| Crystal | Space group | Functional | Result |
|---|---|---|---|
| SnPtS4 | P-3m1 | r²SCAN+rVV10 | cell volume V 125.7 Å³; number of formula units Z 1; volume per atom 20.96 Å³ |
| r-BS | - | r²SCAN | cell volume V (hexagonal axes, 12 atoms) 173.8 Å³ |